Simulation summary

Q: What does r²SCAN with HSE06 band edges give for a Si-on-P substitution (SiP) in BaP10 in Cmc21 (site 4a: 0 0.41 0.22) (remark: further charges may be stable)?
A: The transition level above valence band (+1/0) is 0.70 eV, the transition level below conduction band (+1/0) is 1.24 eV, the transition level above valence band (0/-1) is 0.94 eV and the transition level below conduction band (0/-1) is 1.00 eV.

Q: What does r2SCAN meta-GGA give for Al2Cu2Ni3 in C2/m?
A: The plasma frequency is 5.37 eV, the rms Fermi velocity is 5.17 ×10⁵ m/s, the resistivity times mean free path is 9.20 ×10⁻¹⁶ Ω m², the lowest plasma frequency is 4.57 eV, the highest plasma frequency is 6.00 eV and the resistivity times mean free path along best axis is 7.47 ×10⁻¹⁶ Ω m².

Task: estimate the r²SCAN+U result for FeMgAs2O7 in P21/c.
Answer: mean electron effective mass 0.44 electron masses

Q: What does r2SCAN meta-GGA give for NiTe in R3m?
A: The theoretical band gap with spin-orbit coupling is 0.00 eV.

Task: estimate the r2SCAN meta-GGA result for PdSr2 in Pnma.
Answer: elastic constant (C11) 41.5 GPa, elastic constant (C12) 25.9 GPa, elastic constant (C13) 19.5 GPa, elastic constant (C22) 33.1 GPa, elastic constant (C23) 28.3 GPa and elastic constant (C33) 45.6 GPa

Q: What does r²SCAN with HSE06 band edges give for a Mn-on-Be substitution (MnBe) in Be2PN3 in Cmc21?
A: The emission width at 300 K (electron capture at charge +1) is 0.67 eV.

Q: What does r2SCAN meta-GGA give for Ag2PdCr2S6 in C2/m (at 600 K)?
A: The frequency below which heat is carried (50%) is 92 cm-1 and the frequency below which heat is carried (90%) is 170 cm-1.

Q: What does r²SCAN+rVV10 give for C6H8N4O4 in Cc?
A: The electrons per atom (filled shells, N 2p) is 3.1 and the band centre from the valence band top (filled shells, N 2p) is -6.04 eV.

Q: What does r2SCAN meta-GGA give for a neutral As vacancy (VAs) in Ca3AsN in Pnma (As-rich)?
A: The formation energy is 4.73 eV.

Task: estimate the r2SCAN meta-GGA result for MgNb2O6 in C2/m.
Answer: mean Bader basin volume (Mg) 5.4 Å³, mean Bader basin volume (Nb) 9.4 Å³ and mean Bader basin volume (O) 14.5 Å³

Task: estimate the r2SCAN meta-GGA result for Bi8Pb2AuRh9Zr6Hf4 in P-4.
Answer: bulk modulus 132 GPa

Task: estimate the r2SCAN meta-GGA result for GaPtScSi in Cmc21.
Answer: states at Fermi level with spin-orbit coupling 0.26 per eV per atom